Calculations on CaLaNi (Immm, no. 71) with r2SCAN+rVV10 yield a site moments (La) of 0.05 μB and a site moments (Ni) of 0.11 μB.
With r²SCAN, we obtain for BaAg4Ge2 (Cmmm) an interband ε2 (3 eV) of 8.7 and an interband ε2 (5 eV) of 5.3.
With r²SCAN, we obtain for LaLu2In (P4/mmm) a formation energy of -0.3 eV per atom.
With HSE, we obtain for ordered CdS0.4Te0.6 (Imm2, no. 44) a volume of 31 Å³ per atom.
With HSE, we obtain for Sr2HfS4 (P2_1/c, no. 14) a theoretical least direct gap of 2.42 eV.
With r²SCAN, we obtain for Ba3Pt3Sn (Cmcm, no. 63) a field gradient Vzz (Sn) of -4.96 ×10²¹ V/m² and a field gradient's asymmetry (Sn) of 0.65.
With r2SCAN+rVV10, we obtain for a cubic Rb2O(111)/orthorhombic BaTiO3(100) stack a work of separation of 1.66 J/m², a shortest distance across of 1.72 Å and an interface dipole of -3.14 eV.
Calculations on Ti3PtZn2 (P4mm, no. 99) with r²SCAN yield a states at the Fermi level per eV per atom of its element (Ti 3d) of 0.88, a states at the Fermi level per eV per atom of its element (Pt 5d) of 0.15 and a states at the Fermi level per eV per atom of its element (Zn 3d) of 0.013.
With r²SCAN, we obtain for Gd7O12 (R-3) a theoretical band gap of 0.0 eV.
With r2SCAN with spin–orbit coupling, we obtain for magnesium thioindate (I-42m, no. 121) a r2SCAN gap with the coupling of 2.21 eV.
With r²SCAN, we obtain for pentabismuth heptaoxide nitrate (P2_1/c, no. 14) an energy above hull of 0.0 meV/atom, a cohesive energy of 3.91 eV/atom, a density of 7.60 g/cm³ and a formation energy with spin-orbit coupling of -0.987 eV/atom.
Calculations on Hf6As2S (C2/m, no. 12) with r²SCAN yield a plasma frequency of 2.96 eV, a rms Fermi velocity of 3.11 ×10⁵ m/s, a resistivity times mean free path of 19.4 ×10⁻¹⁶ Ω m², a lowest plasma frequency of 2.77 eV, a highest plasma frequency of 3.27 eV and a resistivity times mean free path along best axis of 16.9 ×10⁻¹⁶ Ω m².
With HSE, we obtain for Hf-site W (WHf) in lanthanum-hafnium-oxygen glass (18.2 at.% La, 18.2 at.% Hf and 63.6 at.% O) (⟨…⟩ over sites) (remark: this method missed its lab check; a learned potential made the glass) a vertical level above valence band (charge 0 to +1) of 2.49 eV, a vertical level below conduction band (charge 0 to +1) of 2.84 eV, a vertical level above valence band (charge 0 to -1) of 5.31 eV, a vertical level below conduction band (charge 0 to -1) of 0.02 eV, a vertical level above valence band (charge -1 to 0) of 3.02 eV and a vertical level below conduction band (charge -1 to 0) of 2.31 eV.
With r²SCAN, we obtain for AmSn(PO4)2 (C2/m) a volume of 13 Å³ per atom.
Calculations on TiN(001) in contact with CaF2(110) (fluorite type) with r2SCAN+rVV10 yield a spacing of 2.12 Å.
With r²SCAN, we obtain for SrFeAl9 (P63/mmc) a plasma frequency of 3.69 eV, a rms Fermi velocity of 5.88 ×10⁵ m/s, a resistivity times mean free path of 22.6 ×10⁻¹⁶ Ω m², a lowest plasma frequency of 3.48 eV, a highest plasma frequency of 4.09 eV and a resistivity times mean free path along best axis of 19.3 ×10⁻¹⁶ Ω m².
Calculations on Mg2Cd3TeS4 (Cmc21) with r²SCAN yield a density of 4.12 g/cm³, an energy above competing phases of 33 meV/atom and a cohesive energy of 3.15 eV/atom.
Calculations on Ca2BiO2(AsO4) (Cmc21) (at 300 K) with r²SCAN yield a median free path (heat carriers) of 18 nm, a median speed (heat carriers) of 2.4 km/s and a median lifetime (heat carriers) of 7.9 ps.
Calculations on InSb3S6 (P2_1/m, no. 11) with r2SCAN+rVV10 yield an energy above hull of 104 meV/atom, a cohesive energy of 3.28 eV/atom, a density of 4.04 g/cm³ and a formation energy with spin-orbit coupling of -0.327 eV/atom.
With HSE, we obtain for Ag2HgSnSe4 (Pmn21) a theoretical least direct gap of 0.43 eV, a theoretical band gap with spin-orbit coupling of 0.38 eV and a theoretical least direct gap with spin-orbit coupling of 0.38 eV.
Calculations on InGaAl4P2As4 (C2/m, no. 12) with GGA-PBEsol yield a volume of 18 Å³ per atom.
With r2SCAN+rVV10, we obtain for RbPtH2Cl8 (P-1) a net spin moment (with spin-orbit coupling) of 0.98 μB per formula unit.
With MACE-MPA-0 (machine-learned potential), we obtain for the (11-20) surface of V6Mo (R-3) (16.7 Å film) a surface energy of 2.9 J/m².
With r²SCAN, we obtain for the K2CdPb (001) surface (Cmcm, no. 63) (Cd termination above K2Pb and, on the other side, K2Pb termination above Cd) a mean surface energy of 0.44 J/m² and a mean tensile surface stress averaged over directions of 0.1 N/m.